compound, symmetry, method, remark, result
hexagonal caesium hexachloroniobate(V), P6_3mc, GGA-PBE, -, net magnetic moment 0.00 μB per formula unit
monoclinic V3O5F, Pm, r²SCAN+U+rVV10, -, magnetic moment 4.00 μB per formula unit
monoclinic CaO3(BrO3), Cc, r²SCAN, the magnetic order is undecided, net magnetic moment 0.00 μB/formula unit
orthorhombic Hf3Ni4Ge4, Immm, GGA-PBE, -, total magnetic moment per formula unit 0.00 μB